First-principles data

crystal; functional; ideal work of separation (unrelaxed) [J/m2]; monolayer–substrate separation [angstrom]; work function Φ of the contact [eV]; change in E_vac after adding the 2D layer [eV]
monolayer MoTe2 on Ru(11-20); r²SCAN+rVV10; 1.858; 2.434; 4.464; -0.121
Zn(0001)–α-In2Se3 monolayer (tetrahedral In down) interface; r²SCAN+rVV10; 0.323; 3.32; 4.34; 1.24